r2SCAN with HSE06 band edges run on InO in I4/mmm, No. 139, F substitutional on O (FO), in the growth that favours it most finished: defect formation enthalpy with the Fermi energy at midgap = -0.53 eV
r²SCAN run on Al2Ga2GeO8 in C2/m, No. 12 finished: electron mass parallel to the b-axis = 0.30 mₑ, effective mass of electrons at an angle of 5° to the normal of the ab plane = 0.36 mₑ, effective electron mass at 5° to the a direction = 0.39 mₑ
r2SCAN+rVV10 run on Ba4Sb3 in I-43d, No. 220 finished: reflectivity at 450 nm = 31 %, reflectivity at 550 nm = 34 %, reflectivity at 633 nm = 34 %, reflectivity at 650 nm = 32 %
GGA-PBEsol run on MoCo2Pt in P4/mmm finished: compression modulus = 292 GPa
r²SCAN run on Zr4GaN2 in Cmcm finished: per-atom electron population of the occupied N(2p) states = 4.1, mean energy of the filled nitrogen 2p states measured from the Fermi level = -4.93 eV
BEEF-vdW run on CuLaMg in C2/m, No. 12, at 2 GPa finished: DOS within ~0.2 eV of E_F = 0.937 states/eV per atom
r²SCAN run on CuFe4Hf in F-43m, No. 216 finished: 11 component of the elastic stiffness tensor in Voigt notation = 231 GPa, 12 component of the elastic stiffness tensor in Voigt notation = 114 GPa, 44 component of the elastic stiffness tensor in Voigt notation = 98.1 GPa
r2SCAN+rVV10 run on WRbCsSe4 in P21/m, No. 11 finished: energy above the hull (EAH) = 3 meV/atom, E_coh per atom = 3.98 eV atom⁻¹, calculated density = 4.92 g/cc, SOC-corrected formation energy = -1.002 eV atom⁻¹